First-principles data

| compound | symmetry | case | functional | remark | result |
|---|---|---|---|---|---|
| (110) tetragonal Al5Rh4Ru surface | P4/mmm | Al5Rh4Ru-terminated, with Al5Rh4Ru beneath | r2SCAN meta-GGA | - | outer atoms move out from slab middle (Ru) 0.03 Å; outer atoms move out from slab middle (Rh) -0.10 Å; outer atoms move out from slab middle (Al) 0.02 Å |
| orthorhombic Bi2O5Si | Cmc21 | Bi vacancy, in the growth limit that most favours this defect | r2SCAN with HSE06 band edges | further charges may be stable | formation energy with Fermi level in mid gap 2.29 eV |
| monoclinic Al2Ba2Ga | C2/m | - | r2SCAN meta-GGA | - | states at the Fermi level per eV per atom of its element (Ba 5d) 0.62; states at the Fermi level per eV per atom of its element (Ga 4s) 0.005; states at the Fermi level per eV per atom of its element (Ga 4p) 0.47; states at the Fermi level per eV per atom of its element (Al 3p) 0.55 |
| tetragonal Hf3P | P42/n | - | r2SCAN meta-GGA | - | density 12.47 g/cm³; energy above competing phases -38 meV/atom; cohesive energy 6.48 eV/atom; states at Fermi level 0.54 per eV per atom |
| tetragonal SV3 | P42/nbc | V 2p core-level photoemission, reference: vanadium, in space group 229 | r2SCAN meta-GGA | - | binding energy from the Fermi level 512.64 eV; binding energy shift 0.54 eV; initial state part of the shift 0.51 eV; screening part of the shift 0.03 eV |
| rhombohedral Mg3MnNi3O8 | R-3m | - | r2SCAN+U | - | magnetic moment 0.20 μB/atom |
| tetragonal AuCo2Hf | P4/mmm | - | r2SCAN meta-GGA | - | field gradient's asymmetry (Hf) 0.00; field gradient Vzz (Co) -1.04 ×10²¹ V/m² |
| tetragonal AlCuGa4Te8 | P-42m | - | mTASK | doubtful | hole mass (harmonic mean over directions) 0.849 m_e |
| tetragonal ordered CaSe0.5S0.5 | P-4m2 | - | r2SCAN+rVV10 | - | formation energy -2.06 eV/atom |
| C13H13NO2S | P21 | - | r2SCAN+rVV10 shifted to the HSE06 gap | - | refractive index at 589 nm (along b) 1.70; refractive index at 589 nm (nearly perpendicular to the bc plane) 1.87; refractive index at 589 nm (at 4° from c) 2.11 |
| orthorhombic Mo2N6Sr3 | Imm2 | 300 K | r2SCAN meta-GGA | - | median speed (heat carriers along the worst direction) 2.4 km/s; median lifetime (heat carriers along the worst direction) 14 ps |
| rhombohedral ordered In0.875Al0.125As | R3m | - | r2SCAN meta-GGA | - | lowest optical phonon at the zone centre (negative if imaginary) 23.77 cm⁻¹; mean lattice thermal conductivity at 300 K 17.10 W/(m K); lattice thermal conductivity across the c axis at 300 K 18.48 W/(m K); lattice thermal conductivity along the c axis at 300 K 14.36 W/(m K); mean lattice thermal conductivity at 300 K with a single isotope of each element 17.13 W/(m K) |
| Pnnm OsP2(101) on P4/nmm LaOF(100), fit 2 | - | - | r2SCAN+rVV10 with HSE06 band edges | - | valence offset (film less substrate) 2.52 eV; conduction offset (film less substrate) -2.50 eV |
| SrAl2 | P4/nmm | - | DFT-LDA | - | density of states within about 0.2 eV of the Fermi level 0.292 states/eV per atom |
| rhombohedral NaPmS2 | R-3m | - | r2SCAN shifted to the HSE06 gap | - | refractive index at long wavelengths 2.23; electronic permittivity 4.99; refractive index at 589 nm 2.35; birefringence at long wavelengths 0.122; birefringence at 589 nm 0.151; Abbe number 14 |
| Si3Te4 | R-3m | - | rVV10 | - | volume 27.0 Å³/atom |
| K2Ga2As2O7 | P-3m1 | - | r2SCAN meta-GGA | - | mean Bader basin volume (K) 19.3 Å³; mean Bader basin volume (Ga) 9.3 Å³; mean Bader basin volume (As) 22.1 Å³; mean Bader basin volume (O) 17.0 Å³ |
| monoclinic ordered Sc0.2In0.4Al0.4N | Cm | - | r2SCAN meta-GGA | - | computed widest gap near the Fermi level 2.467 eV; computed gap between filled and empty levels 2.467 eV |
| monoclinic Cl2IMnTl | P21/m | - | r2SCAN+U+rVV10 | - | Neel temperature 11 K; mean field temperature 54 K; Curie Weiss temperature -60 K; magnon bandwidth 5.9 meV; fastest magnon speed 4.1 km/s; slowest magnon speed 0.59 km/s |
| cubic AgMgSn | F-43m | neutral Sn antisite on the Ag site, 24-atom supercell, referenced to the pure elements | GGA-PBEsol | doubtful | formation energy 0.46 eV |
| tetragonal LaO4V | - | - | Boltzmann equation in r2SCAN | - | share of the lattice thermal conductivity that is tunnelling between modes at 300 K by the Boltzmann equation in r2SCAN 3.58 %; ratio of the best direction's lattice thermal conductivity to the worst's at 300 K by the Boltzmann equation in r2SCAN 1.40; lattice thermal conductivity in its worst direction at 300 K by the Boltzmann equation in r2SCAN 7.13 W/(m K); mean width of the phonons, as a share of their frequency, at 300 K by the Boltzmann equation in r2SCAN 1.84 %; mean lattice thermal conductivity at 300 K by the Boltzmann equation in r2SCAN 8.07 W/(m K) |
| Pb2Pa2O7 | Cmmm | - | r2SCAN meta-GGA | - | hole mass (along c) 0.82 m_e; hole mass (along a) 0.93 m_e; hole mass (along b) 1.2 m_e |
| monoclinic Sc2SnTe4 | C2/m | - | r2SCAN+rVV10 | - | formation energy -1.08 eV/atom |
| tetragonal Ni2PrSb2 | I4/mmm | - | r2SCAN meta-GGA | - | electrons per atom (filled shells, Pr 5d) 2.4; band centre from the Fermi level (filled shells, Pr 5d) -2.58 eV; electrons per atom (filled shells, Ni 3d) 9.0; band centre from the Fermi level (filled shells, Ni 3d) -1.95 eV; electrons per atom (filled shells, Sb 5s) 1.6; band centre from the Fermi level (filled shells, Sb 5s) -10.51 eV |
| trigonal BeCdSSe | P3m1 | - | GGA-PBEsol | - | volume 20.5 Å³/atom |
| orthorhombic Ba2CdTe5Th | Cmc21 | - | r2SCAN+rVV10 | - | band centre from the valence band top (filled shells, Th 5f) -1.06 eV; electrons per atom (filled shells, Te 5s) 1.8; band centre from the valence band top (filled shells, Te 5s) -10.13 eV; electrons per atom (filled shells, Te 5p) 4.9; band centre from the valence band top (filled shells, Te 5p) -1.61 eV |
| tetragonal Pt6VY | P4/mmm | - | r2SCAN meta-GGA | - | states at Fermi level with spin-orbit coupling 0.62 per eV per atom; cohesive energy with spin-orbit coupling 5.70 eV/atom |
| LiAlGe | F-43m | Mg on Li's site | r2SCAN with HSE06 band edges | - | transition level above valence band (+1/0) 0.40 eV; transition level below conduction band (+1/0) 0.01 eV |
| trigonal IMgO6Tl | P312 | - | DFT-LDA | - | formation energy -1.32 eV/atom |
| cubic AlCoPtTi | F-43m | - | r2SCAN+rVV10 | - | magnetic moment 0.50 μB/atom |
| rhombohedral ordered TiNiGe0.5Si0.5 | R3m | with the lattice vectors of Ti2Pt2GeSi | GGA-PBEsol | - | lowest optical phonon at the zone centre (negative if imaginary) 77.96 cm⁻¹ |
| orthorhombic As2Fe2O9Rb2 | Pnma | - | r2SCAN+U shifted to the HSE06 gap | - | onset of direct absorption at 1 per μm 3.37 eV; computed onset above band gap 0.40 eV; onset of direct absorption at 10 per μm 4.32 eV; direct absorption at 589 nm 0.00 per μm; efficiency of an ideal solar cell 0.5 μm thick by direct absorption 1.7 % |